We ran r2SCAN on NaRhF₆ in I4̄m2, #119 and found that its crystallographic density D<sub>x</sub> is 3.40 g/cm3, its energy relative to competing phases is 61 meV per atom and its cohesion energy is 3.41 eV atom⁻¹.
When AsSeI in P3m1 (gap: own, wavelength: 589, thickness: 500) is calculated with r2SCAN, the theoretical energy of the absorption threshold above the fundamental gap is 0.04 eV, the theoretical Kane parameter E<sub>p</sub> for the transition across the lowest direct bandgap is 2.14 eV, the difference in optical absorption threshold between polarizations is 0.00 eV, the optical absorption coefficient α at 589 nm is 33.58 per μm, the photovoltaic efficiency limit for an absorber thickness of 500 nm is 30.9 % and the real refractive index (589 nm) is 4.81.